Ca2Bi (I4/mmm) was studied in r2SCAN meta-GGA, where its E_f equals -0.93 eV atom⁻¹.
CaPbEu2Se4 (Pmmm) was studied in r2SCAN meta-GGA, where its E_f equals -1.90 eV atom⁻¹.
Na3TaO4 (sodium orthotantalate) (C2/c) was studied in r2SCAN meta-GGA, where its E_f equals -2.52 eV atom⁻¹.
Within r2SCAN meta-GGA, W2O3N2 (P2/c) is found to have an E_f of -1.40 eV atom⁻¹.
NaNbS6 (Cc) was studied in r2SCAN meta-GGA, where its E_f equals -0.77 eV atom⁻¹.
NaBa4Sb3O12 (Im-3m) was studied in DFT (PBE), where its E_f equals -2.10 eV atom⁻¹.
ilmenite-type MnSnO3 (R-3) was studied in DFT (PBE), where its E_f equals -1.48 eV atom⁻¹.
Within HSE06 hybrid DFT, LaB3O6 (lanthanum metaborate) (R3) is found to have an E_f of -2.86 eV atom⁻¹.
Within r2SCAN meta-GGA, Cs2Mn2Au15 (R-3m) is found to have an E_f of -0.09 eV atom⁻¹.
TaRu2Al (P4/mmm) was studied in r2SCAN meta-GGA, where its E_f equals -0.75 eV atom⁻¹.
Within r²SCAN+rVV10, Cs3Fe2Br9 (P63/mmc) is found to have an E_f of -1.36 eV atom⁻¹.
Within DFT (PBE), AgCu5Al6 (Pmmm) is found to have an E_f of -0.13 eV atom⁻¹.